Calculated properties

Task: estimate the PET-OMat-S (machine-learned potential) result for GeHf2O8Si [I-4m2, tetragonal].
Answer: excess enthalpy over a mechanical mixture of I41/amd HfSiO4 and I41/amd HfGeO4 6.632 meV per atom